DFT results

MgGeO2 (R-3m) was studied in TASK, where its electron effective mass m* equals 0.53 m_0.
trigonal HfSiC₂ (P3m1, no. 156) (biaxially strained by -0.8% in the (0001) plane) was studied in DFT (PBEsol), where its electron effective mass m* equals 0.36 m_0.
Within DFT (PBEsol), delafossite AgInO2 (R-3m) (remark: doubtful: the gap is so narrow that the bands may be inverted) is found to have an electron effective mass m* of 0.30 m_0.
In experiments on ZnTe (phase not stated) at ambient pressure, the electron mass is 0.122 m_e (3.5 K, cyclotron resonance). wurtzite ZnTe (P6₃mc, no. 186) (at 1.5 GPa) was studied in PBEsol+D3(BJ)+SOC, where its electron effective mass m* equals 0.08 m_0.
monoclinic CuMnP₂S₆ (C2, no. 5) was studied in r²SCAN+rVV10, where its electron effective mass m* equals 1.61 m_0.
Within DFT (LDA), delafossite CuInO₂ is found to have an electron effective mass m* of 0.51 m_0.
Within DFT (LDA), trigonal GaBPSb (P3m1, no. 156) is found to have an electron effective mass m* of 0.35 m_0.
Within DFT (r2SCAN), tetragonal TlIF₄ (P4/m, no. 83) is found to have an electron effective mass m* of 0.93 m_0.
Within r²SCAN+D4, demicheleite-(I) (BiSI) is found to have an electron effective mass m* of 0.43 m_0.
hexagonal KZnP (P-6m2, no. 187) was studied in SCAN, where its electron effective mass m* equals 0.53 m_0.
HInO2 (Pmn21) was studied in DFT (PBEsol), where its electron effective mass m* equals 0.24 m_0.
rhombohedral Sc₂In₂AlN₅ (R3m, no. 160) was studied in LAK, where its electron effective mass m* equals 0.51 m_0.
Within DFT (LDA), 2H-MoTe2 (P63/mmc) (+0.75% biaxial strain in the (0001) plane) is found to have an electron effective mass m* of 0.51 m_0.
Within SCAN, cubic CsGeBr₃ (same cell size and shape as CsCdBr₃) is found to have an electron effective mass m* of 0.12 m_0.
Within DFT (PBE), orthorhombic GaAl₄As₅ (Imm2, no. 44) is found to have an electron effective mass m* of 0.09 m_0.
Within PBE+D3(BJ), 1T-SnS₂ (biaxially strained by -1% in the (0001) plane) is found to have an electron effective mass m* of 0.38 m_0.
Experimentally, SiO2 (amorphous) has an electron mass of 0.5 m_e (film, tunnelling effective mass, thermally grown thin oxide, Fowler-Nordheim tunnelling). Within DFT (PBE), stishovite (SiO2) (P42/mnm) is found to have an electron effective mass m* of 0.46 m_0.
Within DFT (PBE), rocksalt SrS is found to have an electron effective mass m* of 0.41 m_0.
half-Heusler TiCoSb (biaxially strained by +2.4% in the (001) plane) was studied in DFT (LDA) (remark: doubtful), where its electron effective mass m* equals 2.40 m_0.
smithsonite (ZnCO₃) (at 15 GPa) was studied in DFT (PBEsol), where its electron effective mass m* equals 0.74 m_0.
trigonal CdZn(OH)₄ (P-3m1, no. 164) was studied in r²SCAN+rVV10, where its electron effective mass m* equals 0.35 m_0.
trigonal GaAlN₂ (P3m1, no. 156) (same cell size and shape as InAlN₂) was studied in DFT (PBEsol), where its electron effective mass m* equals 0.16 m_0.
K2AgIn3Se6 (C2/c) was studied in r²SCAN+rVV10, where its electron effective mass m* equals 0.22 m_0.
Within GLLB-SC, rhombohedral GaScAl₂O₆ (R3, no. 146) (biaxially strained by -2.25% in the (0001) plane) is found to have an electron effective mass m* of 0.48 m_0.